Simulation summary

We ran r2SCAN+rVV10 on Ag4PtSe3 (#15) and found that its unit-cell volume is 1252 Å³ and its number of atoms in the cell is 64.

When Li2CaMgAl2N4 (#7) is calculated with DFT (r2SCAN), the volume of the unit cell is 224.2 Å³, the number of formula units Z is 2 and the volume per atom is 11.21 Å³.

When MgRh4In3 (#65) is calculated with PET-OMAD-S (machine-learned potential), the volume of the unit cell is 253.5 Å³ and the number of atoms in the cell is 16.

When AgZr4S8 (#166) is calculated with DFT (r2SCAN), the unit cell volume (hexagonal axes, 39 atoms) is 907.9 Å³ and the volume per atom is 23.28 Å³.

When SrCuAs (P-6m2) is calculated with r2SCAN+D3(BJ), the unit cell volume (3 atoms) is 65.87 Å³.

We ran DFT (PBE) on B2 NbRu (#221) and found that its conventional cell volume (Z = 1) is 31.89 Å³.

When SrHCl (#129) is calculated with r2SCAN+rVV10, the cell volume V is 115.8 Å³, the number of formula units Z is 2 and the volume per atom is 19.29 Å³.

We ran r2SCAN+rVV10 on Al2TaSe4 (P-3m1) and found that its volume of the unit cell is 161.2 Å³, its number of formula units Z is 1 and its volume per atom is 23.03 Å³.

When Ti3Fe3Ge2Si (P-62m) is calculated with DFT (r2SCAN), the cell volume V (Z = 1) is 123.2 Å³.

When ThMnPO (#129) is calculated with r2SCAN+rVV10, the unit cell volume is 129.1 Å³, the number of atoms in the cell is 8 and the volume per atom is 16.14 Å³.

We ran r2SCAN+D4 on Nb3I8 (P3m1) and found that its cell volume V (11 atoms) is 368.6 Å³.

When rock-salt ZrN is calculated with rSCAN, the cell volume V (Z = 4) is 95.63 Å³ and the volume per atom is 11.95 Å³.